{"formula": "Be6CdHgTe8", "sg": "F-43m, #216", "xc": "SCAN", "onset of the high-absorption region (α ≥ 10/μm) [eV]": 2.760, "R at 589 nm [%]": 27.18, "optical constant n at 589 nm": 3.171, "k at 589 nm": 0.145, "optical constant n at 193 nm": 1.540, "k at 193 nm": 2.668}
{"formula": "PdCN2", "sg": "Cmcm, #63", "case": "on the lattice of NiCN2", "xc": "HSE06 hybrid DFT", "remark": "doubtful: a missing or small moment may come from starting with too little spin, or none", "calculated band gap Eg [eV]": 0.00}
{"formula": "ZnBe2S3", "sg": "Fdd2, #43", "case": "(010) slab, ZnBeS2-terminated, with S beneath", "xc": "r2SCAN meta-GGA", "onset of empty surface states below the bulk CB edge [eV]": 0.12, "mean of the two principal surface stresses (tension positive) [N/m]": 0.2}
{"formula": "MnFePo2", "sg": "Pccm, #49", "xc": "r²SCAN+rVV10", "G-modulus [GPa]": 13, "Young's modulus of elasticity [GPa]": 33}
{"formula": "Sr4Rh", "sg": "Cmmm, #65", "xc": "r²SCAN+rVV10", "V/N [Å³/atom]": 44.0}
{"formula": "rubidium ditungstate (Rb2W2O7)", "sg": "P21/c, #14", "xc": "r2SCAN meta-GGA", "first-neighbor distance r(W–O) [Å]": 1.77, "first-neighbor distance r(Rb–O) [Å]": 2.79}
{"formula": "YNiGa", "sg": "Pnma, #62", "case": "(100) slab, terminated by half a layer of Y, with Y beneath", "xc": "r2SCAN meta-GGA", "WF [eV]": 2.81}
{"formula": "Pb4ScTa3O13", "sg": "R3m, #160", "xc": "HSE06 hybrid DFT", "calculated band gap Eg [eV]": 2.69}
{"formula": "ordered HgTe0.75Se0.25", "sg": "Pmn21, #31", "case": "electrons in the conduction band", "xc": "r²SCAN+SOC", "remark": "The undoped crystal's own electrons and holes change the coefficient by 10 μV/K or more up to 10¹⁸ per cm³ at 300 K, up to 10¹⁹ at 600 K and up to 10¹⁹ at 900 K, and the second set's often at heavier doping and lower temperature too. Those values hang on the gap, and on giving electrons and holes the same relaxation time. r2SCAN usually makes a gap too narrow. HSE06 gives these bands no gap", "maximum power factor per unit relaxation time (PF/τ) at 300 K [×10¹⁰ W/(m K² s)]": 1.2, "maximum power factor per unit relaxation time (PF/τ) at 600 K [×10¹⁰ W/(m K² s)]": 2.9, "maximum power factor per unit relaxation time (PF/τ) at 900 K [×10¹⁰ W/(m K² s)]": 6.1}
{"formula": "AgZnGaTe3", "sg": "I-42d, #122", "case": "temperature: 300", "xc": "Boltzmann equation in r²SCAN+rVV10", "average lattice thermal conductivity at 300 K (r2SCAN+rVV10) [W/m-K]": 2.3, "minimum over directions of the lattice thermal conductivity κl at 300 K from r2SCAN Boltzmann transport [W/m-K]": 1.98, "r2SCAN Boltzmann-transport lattice thermal conductivity anisotropy (highest/lowest direction) at 300 K": 1.23, "mean ratio of phonon line width to phonon frequency at 300 K (DFT-BTE, r2SCAN) [%]": 2.10}
{"formula": "Al2In2PAsSb2", "sg": "Fmm2, #42", "xc": "r2SCAN meta-GGA", "calculated band gap Eg [eV]": 0.62}
{"formula": "BaZn3V2O8(OH)2", "sg": "R-3m", "xc": "GW (G₀W₀@r²SCAN)", "calculated band gap Eg [eV]": 5.44}